Simulation summary

r2SCAN run on Ho5Si3C (space group P63/mcm, hexagonal) finished: energy above the hull (EAH) = 33 meV per atom, electronic DOS g(EF) = 0.70 per eV per atom, γ_band = 14.94 mJ/(mol K²), crystallographic density Dx = 7.87 g cm⁻³
r2SCAN run on LiEuErS3 (space group C2/m, monoclinic) finished: energy above the hull (EAH) = 6 meV per atom, electronic DOS g(EF) = 0.24 per eV per atom, γ_band = 3.42 mJ/(mol K²), crystallographic density Dx = 5.44 g cm⁻³, total magnetization excluding the 4f moments of erbium = 0.00 μB per formula unit
r²SCAN+rVV10 run on RbUSe2 (space group P63/mmc) finished: energy above the hull (EAH) = 0.0 meV per atom, energy of cohesion = 4.67 eV/atom, electronic DOS g(EF) = 0.09 per eV per atom, γ_band = 0.84 mJ/(mol K²), crystallographic density Dx = 6.30 g cm⁻³, formation energy with SOC = -1.589 eV/atom
r2SCAN run on Ba2Pt6BAs (space group R-3m) finished: energy above the hull (EAH) = 70 meV per atom, energy of cohesion = 5.41 eV/atom, electronic DOS g(EF) = 0.43 per eV per atom, γ_band = 10.2 mJ/(mol K²), crystallographic density Dx = 12.97 g cm⁻³, formation energy with SOC = -0.650 eV/atom
r2SCAN run on Y2Pt2Al (space group Immm) finished: energy above the hull (EAH) = 62 meV per atom, energy of cohesion = 5.86 eV/atom, electronic DOS g(EF) = 0.59 per eV per atom, γ_band = 6.90 mJ/(mol K²), crystallographic density Dx = 9.51 g cm⁻³, formation energy with SOC = -1.211 eV/atom
r2SCAN run on CaScTiPt2 (space group I-4m2) finished: energy above the hull (EAH) = 57 meV per atom, energy of cohesion = 5.39 eV/atom, electronic DOS g(EF) = 0.88 per eV per atom, γ_band = 10.35 mJ/(mol K²), crystallographic density Dx = 8.19 g cm⁻³, formation energy with SOC = -0.955 eV/atom
r2SCAN run on Sc2TiAl3 (space group Imma) finished: energy above the hull (EAH) = 69 meV per atom, energy of cohesion = 4.32 eV/atom, electronic DOS g(EF) = 0.49 per eV per atom, γ_band = 6.90 mJ/(mol K²), crystallographic density Dx = 3.33 g cm⁻³
r²SCAN+rVV10 run on Ni5SiTe2 (space group I4/mmm) finished: energy above the hull (EAH) = 0.0 meV per atom, energy of cohesion = 4.64 eV/atom, electronic DOS g(EF) = 0.50 per eV per atom, γ_band = 9.36 mJ/(mol K²), crystallographic density Dx = 7.70 g cm⁻³, formation energy with SOC = -0.342 eV/atom
r2SCAN run on TiRuRhPt (space group Pmmm, orthorhombic) finished: energy above the hull (EAH) = 55 meV per atom, energy of cohesion = 6.18 eV/atom, electronic DOS g(EF) = 0.83 per eV per atom, γ_band = 7.80 mJ/(mol K²), crystallographic density Dx = 13.02 g cm⁻³, formation energy with SOC = -0.659 eV/atom
r2SCAN run on NbPdSn (space group P63/mmc, hexagonal) finished: energy above the hull (EAH) = 98 meV per atom, energy of cohesion = 4.89 eV/atom, electronic DOS g(EF) = 0.85 per eV per atom, γ_band = 6.00 mJ/(mol K²), crystallographic density Dx = 9.84 g cm⁻³, formation energy with SOC = -0.289 eV/atom
r²SCAN+rVV10 run on Rb2AgSn3S8 (space group R3m, rhombohedral) finished: energy above the hull (EAH) = 55 meV per atom, energy of cohesion = 3.52 eV/atom, electronic DOS g(EF) = 0.14 per eV per atom, γ_band = 4.8 mJ/(mol K²), crystallographic density Dx = 3.74 g cm⁻³, formation energy with SOC = -0.674 eV/atom
r2SCAN run on CaMgAuIn (space group C2/m, monoclinic) finished: energy above the hull (EAH) = 40 meV per atom, energy of cohesion = 3.00 eV/atom, electronic DOS g(EF) = 0.41 per eV per atom, γ_band = 3.84 mJ/(mol K²), crystallographic density Dx = 6.57 g cm⁻³, formation energy with SOC = -0.616 eV/atom
r²SCAN+rVV10 run on Y5CTe4 (space group I4, tetragonal) finished: energy above the hull (EAH) = 40 meV per atom, energy of cohesion = 5.31 eV/atom, electronic DOS g(EF) = 0.60 per eV per atom, γ_band = 14.2 mJ/(mol K²), crystallographic density Dx = 6.03 g cm⁻³, formation energy with SOC = -1.357 eV/atom
r2SCAN run on Ti2RuZn (space group P4/mmm, tetragonal) finished: energy above the hull (EAH) = 38 meV per atom, energy of cohesion = 4.80 eV/atom, electronic DOS g(EF) = 0.34 per eV per atom, γ_band = 3.20 mJ/(mol K²), crystallographic density Dx = 7.34 g cm⁻³
r2SCAN run on Ba6Si5N2 (space group Pmmn) finished: energy above the hull (EAH) = 83 meV per atom, energy of cohesion = 4.16 eV/atom, electronic DOS g(EF) = 0.21 per eV per atom, γ_band = 6.4 mJ/(mol K²), crystallographic density Dx = 4.43 g cm⁻³
r2SCAN run on Sc3Ni4B4C3 (space group I4/mmm, tetragonal) finished: energy above the hull (EAH) = 0.0 meV per atom, energy of cohesion = 6.19 eV/atom, electronic DOS g(EF) = 0.20 per eV per atom, γ_band = 6.7 mJ/(mol K²), crystallographic density Dx = 5.15 g cm⁻³
r2SCAN run on Ti3Pd4Zn4 (space group Immm, orthorhombic) finished: energy above the hull (EAH) = 38 meV per atom, energy of cohesion = 3.81 eV/atom, electronic DOS g(EF) = 0.23 per eV per atom, γ_band = 6.1 mJ/(mol K²), crystallographic density Dx = 8.49 g cm⁻³
r2SCAN run on ZnSiAs2 (space group R3m) finished: energy above the hull (EAH) = 110 meV per atom, energy of cohesion = 3.14 eV/atom, electronic DOS g(EF) = 0.09 per eV per atom, γ_band = 0.88 mJ/(mol K²), crystallographic density Dx = 4.64 g cm⁻³; vs experiment: ZnSiAs2 (chalcopyrite, I-42d): density = 4.7 g/cm³
r2SCAN run on CeAl2 (space group Fd-3m) finished: energy above the hull (EAH) = 0.0 meV per atom, energy of cohesion = 4.24 eV/atom, electronic DOS g(EF) = 1.00 per eV per atom, γ_band = 7.05 mJ/(mol K²), crystallographic density Dx = 5.05 g cm⁻³; vs experiment: Sommerfeld coefficient = 135 mJ/(mol K²) (MgCu2 type, zero field, below Néel temperature), density = 4.924 g/cm³ (X-ray density)
r2SCAN run on Ti3GaC (space group Pmmm) finished: energy above the hull (EAH) = 112 meV per atom, energy of cohesion = 5.55 eV/atom, electronic DOS g(EF) = 0.54 per eV per atom, γ_band = 6.40 mJ/(mol K²), crystallographic density Dx = 5.21 g cm⁻³
r2SCAN run on CuAuSn6 (space group C2/m, monoclinic) finished: energy above the hull (EAH) = 104 meV per atom, energy of cohesion = 3.30 eV/atom, electronic DOS g(EF) = 0.47 per eV per atom, γ_band = 8.80 mJ/(mol K²), crystallographic density Dx = 7.61 g cm⁻³, formation energy with SOC = 0.057 eV/atom
r2SCAN run on Sr2AgGa4Sn3 (space group P-4m2) finished: energy above the hull (EAH) = 90 meV per atom, energy of cohesion = 3.09 eV/atom, electronic DOS g(EF) = 0.36 per eV per atom, γ_band = 8.4 mJ/(mol K²), crystallographic density Dx = 6.10 g cm⁻³, formation energy with SOC = -0.335 eV/atom
r2SCAN run on MnFe6Al3 (space group P21/m, monoclinic) finished: energy above the hull (EAH) = 69 meV per atom, energy of cohesion = 4.35 eV/atom, electronic DOS g(EF) = 0.49 per eV per atom, γ_band = 11.6 mJ/(mol K²), crystallographic density Dx = 6.24 g cm⁻³
r2SCAN run on CaPd2Sb (space group R-3m, rhombohedral) finished: energy above the hull (EAH) = 63 meV per atom, energy of cohesion = 3.98 eV/atom, electronic DOS g(EF) = 0.44 per eV per atom, γ_band = 4.16 mJ/(mol K²), crystallographic density Dx = 7.18 g cm⁻³, formation energy with SOC = -0.766 eV/atom
r2SCAN run on ScZrAu (space group Cmcm, orthorhombic) finished: energy above the hull (EAH) = 97 meV per atom, energy of cohesion = 4.88 eV/atom, electronic DOS g(EF) = 0.83 per eV per atom, γ_band = 5.91 mJ/(mol K²), crystallographic density Dx = 8.84 g cm⁻³, formation energy with SOC = -0.524 eV/atom
r2SCAN run on La2Fe2Co15 (space group R-3m, rhombohedral) finished: energy above the hull (EAH) = 54 meV per atom, energy of cohesion = 4.65 eV/atom, electronic DOS g(EF) = 0.73 per eV per atom, γ_band = 32.9 mJ/(mol K²), crystallographic density Dx = 8.37 g cm⁻³
r²SCAN+U run on CuMnAm2O6 (space group P21/c, monoclinic) finished: energy above the hull (EAH) = 99 meV per atom, electronic DOS g(EF) = 0.24 per eV per atom, γ_band = 5.6 mJ/(mol K²), crystallographic density Dx = 10.03 g cm⁻³, formation energy with SOC = -2.456 eV/atom
r2SCAN run on V2Rh3Ir3 (space group P-6m2, hexagonal) finished: energy above the hull (EAH) = 0.0 meV per atom, energy of cohesion = 6.38 eV/atom, electronic DOS g(EF) = 0.44 per eV per atom, γ_band = 8.32 mJ/(mol K²), crystallographic density Dx = 15.07 g cm⁻³, formation energy with SOC = -0.498 eV/atom
r2SCAN run on La6PdZn (space group I4/mmm, tetragonal) finished: energy above the hull (EAH) = 42 meV per atom, energy of cohesion = 3.92 eV/atom, electronic DOS g(EF) = 0.95 per eV per atom, γ_band = 17.84 mJ/(mol K²), crystallographic density Dx = 6.55 g cm⁻³
r2SCAN run on TaNi6In (space group P4/mmm) finished: energy above the hull (EAH) = 0.0 meV per atom, energy of cohesion = 5.02 eV/atom, electronic DOS g(EF) = 0.13 per eV per atom, γ_band = 2.48 mJ/(mol K²), crystallographic density Dx = 10.97 g cm⁻³, formation energy with SOC = -0.243 eV/atom
r2SCAN run on Rh4PtAl5 (space group P4/mmm, tetragonal) finished: energy above the hull (EAH) = 39 meV per atom, energy of cohesion = 5.66 eV/atom, electronic DOS g(EF) = 0.38 per eV per atom, γ_band = 9.0 mJ/(mol K²), crystallographic density Dx = 9.16 g cm⁻³, formation energy with SOC = -1.107 eV/atom
r2SCAN run on Sc4HfAl2 (space group R-3m, rhombohedral) finished: energy above the hull (EAH) = 88 meV per atom, energy of cohesion = 4.47 eV/atom, electronic DOS g(EF) = 0.87 per eV per atom, γ_band = 14.42 mJ/(mol K²), crystallographic density Dx = 4.56 g cm⁻³, formation energy with SOC = -0.235 eV/atom